First-principles data

Cs₂AuBi [Cmcm]; SevenNet-0 (machine-learned potential); conventional cell volume (16 atoms) 722.3 Å³
(HClO)(Cl2)·H2O [Cm]; rev-vdW-DF2; conventional cell volume (Z = 2) 275.0 Å³; volume per atom 17.19 Å³
Ta₂Nb₃MoC₆ [P3m1]; DFT (PBEsol); conventional cell volume 130.1 Å³; number of atoms in the cell 12; volume per atom 10.84 Å³
Zr3Ir2RhAl3 [P-62m]; DFT (PBEsol); conventional cell volume 152.5 Å³; number of formula units Z 1
NaLaFeO4 [P4/nmm]; r²SCAN+U; conventional cell volume 180.2 Å³; number of atoms in the cell 14; volume per atom 12.87 Å³
AgCuI₂ [I4̄2d]; r²SCAN+rVV10; conventional cell volume 485.8 Å³; number of formula units Z 4; volume per atom 30.36 Å³
Fe₄CoNi₁₅ [P4/mmm]; r2SCAN meta-GGA; conventional cell volume (20 atoms) 216.3 Å³; volume per atom 10.81 Å³
K2Li2SeTe [P4mm]; DFT (PBEsol); conventional cell volume 158.8 Å³; number of formula units Z 1; volume per atom 26.46 Å³
NiCr(CN₂)₂ [Pnnm]; r²SCAN+rVV10; conventional cell volume (16 atoms) 158.2 Å³; volume per atom 9.890 Å³
RuAgZnSn [F4̄3m]; MACE-MPA-0 (machine-learned potential); conventional cell volume 262.7 Å³; number of atoms in the cell 16
VMn [Pm-3m]; MACE-MPA-0 (machine-learned potential); conventional cell volume (2 atoms) 23.77 Å³
CdHgSeTe [Pmm2]; Stillinger-Weber (force field); conventional cell volume 123.1 Å³; number of atoms in the cell 4